DFT results

With r²SCAN, we obtain for Pt₄B₃ (C2/c) a mean ε2 of the transitions between bands from 800 to 2500 nm of 37.2, a mean absorption of a small sphere in water from 700 to 1350 nm of 4.5 μm² per μm³ and a mean absorption of a small sphere in water from 400 to 700 nm of 14.9 μm² per μm³.